Simulation summary

compound, space group, system, theory, remark, result
RhPdPt6, P4/mmm, -, r2SCAN, -, 450 nm reflectance 71 %; 550 nm reflectance 76 %; 633 nm reflectance 76 %; 650 nm reflectance 76 %
Mg8PtSn2, "Immm, No. 71", -, r2SCAN, -, 5d-projected electron count per Pt site in the occupied bands 9.5; occupied Pt 5d band center relative to the Fermi level -3.58 eV; 5s-projected electron count per Sn site in the occupied bands 1.8; occupied Sn 5s band center relative to the Fermi level -7.76 eV; 5p-projected electron count per Sn site in the occupied bands 4.4; occupied Sn 5p band center relative to the Fermi level -2.89 eV
Hf2Pt2AlSb, I-42d, -, r2SCAN with spin–orbit coupling, "The undoped crystal's own electrons and holes change the coefficient by 10 μV/K or more up to 10¹⁸ per cm³ at 900 K, and the second set's often at heavier doping and lower temperature too. Those values hang on the gap, and on giving electrons and holes the same relaxation time. HSE06 gives these bands a gap of 1.24 eV", intrinsic Seebeck coefficient along the a axis at 600 K -172 μV/K; intrinsic Seebeck coefficient along the a axis at 900 K -183 μV/K; intrinsic Seebeck coefficient along the c axis at 600 K -149 μV/K; intrinsic Seebeck coefficient along the c axis at 900 K -137 μV/K
Hg3SSe2, Cc, -, MACE-MPA-0 (machine-learned potential), -, E_form -0.19 eV/atom
BiCuOSe, "P4/nmm, No. 129", "Bi vacancy, at the allowed chemical potentials that minimize its formation energy", r2SCAN with HSE06 band edges, -, formation energy with the Fermi level at midgap 0.06 eV
SiO2(amorphous)/HfO2(largely crystalline) with a layer of 50% B–50% Sr mixed oxide, -, -, r2SCAN with HSE06's opening, a learned potential made the glass, calculated slab band gap 4.821 eV
NiCoVS4, Imma, -, r2SCAN, -, N_3d(E_F) of Ni in states/(eV·Ni atom) 1.06; N_3d(E_F) of Co in states/(eV·Co atom) 0.96; N_3d(E_F) of V in states/(eV·V atom) 0.91; N_3p(E_F) of S in states/(eV·S atom) 0.34
Sc6S5, C2/m, "(110) surface, 15.5 Å film", HISS, doubtful: it includes the strain energy of another functional's geometry, specific surface energy 1.17 J/m2
Hf5Rh4Cu, P4/mmm, -, r2SCAN, -, average Bader volume of Hf 13.7 Å³; average Bader volume of Rh 21.2 Å³; average Bader volume of Cu 17.9 Å³
MnAl3Cr4O12, "P-1, No. 2", -, r2SCAN+U, -, density ρ 4.77 g/cm3; decomposition energy ΔE_d (compound minus competing phases) 35 meV atom⁻¹
MoRh, "P4/mmm, No. 123", "under biaxial strain of -2.4% in the (001) plane, other dimensions fixed", PET-OMat-S (machine-learned potential), -, ΔE vs. the undeformed cell 33.59 meV atom⁻¹; direction-averaged in-plane stress σ_ip (positive for tension) -16.21 GPa
CaAgScTe3, P21/m, -, r2SCAN+rVV10, -, principal EFG component V_zz at the Sc site 0.77 ×10²¹ V/m²; η_Q(Sc) 0.98; magnitude of C_Q(Sc) 4.09 MHz; maximum scandium nuclear quadrupole resonance (NQR) frequency 0.785 MHz
tetragonal AgInS2(110) on top of chalcopyrite MgGeAs2(110), -, -, HSE06, not checked against measurements, ΔE_v (AgInS2 relative to MgGeAs2) -0.66 eV; ΔE_c (AgInS2 relative to MgGeAs2) -0.73 eV
YScNiIr, "F-43m, No. 216", -, r2SCAN, -, DOS at E_F 0.52 per eV per atom
CsOsF6, "R-3, No. 148", [1-100] axis strained uniaxially by -3%, PBEsol, -, min. optical phonon freq. at Γ (imag. as negative) 52.41 cm^-1
Cd4MnS4Se, "I-4, No. 82", ferromagnetic, mBJ, -, net magnetization 0.50 μB per atom